{"formula": "CdPb₃SeTe₃", "sg": "Cm", "case": "+1% isotropic strain within the (001) plane", "xc": "r²SCAN", "electron effective mass [m_e]": 0.20}
{"formula": "CsDyS₄ (cesium dysprosium sulfide)", "sg": "P4/nbm", "case": "S-site As (As_{S})", "xc": "HSE06", "remark": "4f levels left out", "acceptor ionization energy (0/-) [eV]": 0.63, "acceptor level (0/-) below E_c [eV]": 1.36}
{"formula": "Sc5Fe2Ag", "sg": "I4/mcm", "xc": "r²SCAN", "local magnetic moment on Fe [μB]": 2.43}
{"formula": "EuAu3(CN)6·3H2O", "sg": "P63/mcm", "xc": "r2SCAN+rVV10", "number of electrons in occupied 1s states per H atom": 0.4, "hydrogen 1s band centre (filled states only, Fermi level at zero) [eV]": -8.03}
{"formula": "Sc₂HfZn₂ intermetallic", "sg": "Cmcm", "xc": "r²SCAN", "real part of the relative permittivity at 633 nm": 2.8, "dielectric loss factor ε″ at 633 nm wavelength": 20}
{"formula": "α-ferric oxide", "xc": "r2SCAN+U", "largest altermagnetic splitting between spin-up and spin-down bands [eV]": 0.42, "altermagnetic (AM) stabilisation energy ΔE = min(E_non-AM) − min(E_AM) [meV per magnetic atom]": 69.9}
{"formula": "Fe₆OF₁₁", "sg": "P1", "xc": "r2SCAN+U shifted to the HSE06 gap", "principal refractive index at 589 nm (38° from a)": 1.62, "589 nm refractive index for polarization 35° off the c-axis": 1.64, "principal refractive index at 589 nm (38° from b)": 1.78}
{"formula": "Na₂CoF₄ (sodium cobalt fluoride)", "sg": "Pbam", "xc": "r2SCAN+U", "electron effective mass along c [m_e]": 13}
{"formula": "RhSO₄F", "sg": "P1̄", "case": "600 K", "xc": "r²SCAN", "wavenumber below which vibrational modes carry 50% of the heat current [cm⁻¹]": 58, "wavenumber below which vibrational modes carry 90% of the heat current [cm⁻¹]": 237}
{"formula": "SrTaF₇ (strontium tantalum fluoride)", "sg": "P2₁/m", "case": "native F interstitial (Fᵢ)", "xc": "r2SCAN with HSE06 band edges", "unpaired electron count at charge 0": 1, "unpaired electron count at charge -1": 0.00}
{"formula": "KAgYBr₅ (potassium silver yttrium bromide)", "sg": "C2/c", "xc": "r2SCAN+rVV10 shifted to the HSE06 gap", "refractive index in the long-wavelength limit": 1.83, "ε_inf": 3.35, "refractive index at 589 nm": 1.88, "double refraction at long wavelengths": 0.029, "optical anisotropy Δn (589 nm)": 0.035, "constringence": 26}
{"formula": "Cu3HfTa3O11", "sg": "C2/c", "case": "temperature: 300", "xc": "Boltzmann equation in the hybrid HSE06", "mean phonon thermal conductivity at room temperature from Boltzmann transport with the HSE06 hybrid functional [W/mK]": 2.86, "phonon ⟨Γ/ω⟩ at room temperature (HSE06, BTE) [%]": 2.32, "κ_C/(κ_P + κ_C) at room temperature (phonon BTE, HSE06) [%]": 20.37}
{"formula": "MgAg₂Zn intermetallic", "sg": "Fm3̄m", "xc": "r²SCAN", "square root of the per-axis mean-square displacement (MSD) of Mg at 298 K [Å]": 0.120, "square root of the per-axis mean-square displacement (MSD) of Ag at 298 K [Å]": 0.121, "square root of the per-axis mean-square displacement (MSD) of Zn at 298 K [Å]": 0.113}
{"formula": "CuAl₅Te₈ (copper aluminum telluride)", "sg": "C2", "xc": "r2SCAN+rVV10", "average self-force constant of Cu [N/m]": 65, "average self-force constant of Al [N/m]": 133, "average self-force constant of Te [N/m]": 115}
{"formula": "rhombohedral BiI3", "sg": "R-3", "xc": "r2SCAN+rVV10", "mean vibrational wavenumber of the Bi sublattice [cm⁻¹]": 75, "mean vibrational wavenumber of the I sublattice [cm⁻¹]": 72}
{"formula": "hafnium disulfide (0001) [P3̄m1] with an aluminum arsenide (110) [F4̄3m] overlayer", "xc": "r2SCAN+rVV10 with HSE06 band edges", "VBO (AlAs − HfS₂) [eV]": 0.928, "CBO (AlAs − HfS₂) [eV]": 1.06}